Computed values

Q: What does HSE06 + spin-orbit coupling give for conduction electrons in SrAlO(BO3) in Pccn?
A: The Seebeck coefficient S at T = 600 K and doping concentration 1e+18 cm⁻³ is -496 μV/K, the Seebeck coefficient S at T = 600 K and doping concentration 1e+19 cm⁻³ is -301 μV/K and the Seebeck coefficient S at T = 600 K and doping concentration 1e+20 cm⁻³ is -126 μV/K.

Q: What does HSE06 + spin-orbit coupling give for holes in Na2PdP2O7 in C2/c (remark: The holes are so heavy that they may hop rather than move in bands, which the calculation assumes)?
A: The Seebeck coefficient S at T = 600 K and doping concentration 1e+18 cm⁻³ is 793 μV/K, the Seebeck coefficient S at T = 600 K and doping concentration 1e+19 cm⁻³ is 594 μV/K, the Seebeck coefficient S at T = 600 K and doping concentration 1e+20 cm⁻³ is 395 μV/K and the Seebeck coefficient S at T = 600 K and doping concentration 1e+21 cm⁻³ is 192 μV/K.